Computed values

SbAs$_3$Se$_6$ (No. 11), electron carriers / HSE06+SOC / Seebeck coefficient S at room temperature and doping concentration 1e+18 cm⁻³ -426 uV/K / Seebeck coefficient S at room temperature and doping concentration 1e+19 cm⁻³ -233 uV/K / Seebeck coefficient S at room temperature and doping concentration 1e+20 cm⁻³ -70 uV/K / Seebeck coefficient S at room temperature and doping concentration 1e+21 cm⁻³ -18 uV/K
palladium dioxide (No. 58) / DFT-r2SCAN / Fröhlich α (electrons) 0.083 / e⁻ polaron binding energy 5.1 meV / electron-polaron mass m$_{pol}$ 1.7 mₑ / dimensionless Fröhlich hole–phonon coupling constant 0.065 / polaron binding energy E$_p$ (holes) 4.2 meV / effective mass of the hole polaron 1.2 mₑ